DFT results

harmonic phonons (r2SCAN+U, with PBEsol+U's Born charges) gives MnNiAg2O4 in P2/c, monoclinic a ratio of upper to lower edge of the lowest phonon band gap (r2SCAN+U, 1 if no gap) of 1, a vibrational zero-point energy at the r2SCAN+U level of 62.1 meV per atom, a vibrational contribution to the entropy at T = 298 K from r2SCAN with a Hubbard U correction of 169.6 J/(mol K) and a r2SCAN+U harmonic constant-volume heat capacity at 298 K of 156.8 J/(mol K). PBEsol+DMFT predicts that Mn3WTi2 in P4/mmm, tetragonal has a coefficient of the T-linear term in the electronic heat capacity of 23.196 mJ/(mol K²). PBEsol+DMFT predicts that TiBr2Cl in Ama2, orthorhombic has a coefficient of the T-linear term in the electronic heat capacity of 16.176 mJ/(mol K²). r2SCAN+U predicts that CsCrP2O8 in C2/m, monoclinic has a ΔE_hull of 99 meV per atom, a total DOS at the Fermi energy of 0.20 per eV per atom, a bare Sommerfeld coefficient of 5.5 mJ/(mol K²) and a crystal density of 3.44 g/cm3. r2SCAN gives La8Ge5Bi in I-4, tetragonal a ΔE_hull of 11 meV per atom, an atomization energy per atom of 4.79 eV per atom, a total DOS at the Fermi energy of 0.62 per eV per atom, a bare Sommerfeld coefficient of 20.4 mJ/(mol K²), a crystal density of 6.56 g/cm3 and a formation energy per atom including spin-orbit coupling of -0.992 eV per atom. PET-OMAD-S (machine-learned potential) predicts that CdCN2 in R-3m has an average linear thermal expansion coefficient at 300 K of 9.418 ppm/K, a Grüneisen coefficient at a temperature of 300 K of 1.077, a constant-pressure heat capacity (Cp) at 300 K of 71.28 J/(mol K) and a 298.15 K entropy of 86.80 J/(mol K). PET-OMat, harmonic, at constant volume, on a structure that the potential relaxed and DFT didn't predicts that Cu2SiO6Se in P-1, triclinic has a harmonic phonon heat capacity at 298 K calculated with a machine-learned potential of 186 J/(mol K). r2SCAN gives Rh2KO4 in Pm, monoclinic a ΔE_hull of 30 meV per atom, an atomization energy per atom of 4.46 eV per atom, a total DOS at the Fermi energy of 0.45 per eV per atom, a bare Sommerfeld coefficient of 7.35 mJ/(mol K²) and a crystal density of 5.10 g/cm3.